{"formula": "NaCl-type ThSe (100) covered by bcc Li (100)", "xc": "r2SCAN+rVV10", "work per unit area to separate the interface into two free surfaces [J m-2]": 0.713, "d_min (film–substrate) [angstrom]": 2.41, "V_CPD [eV]": 0.335}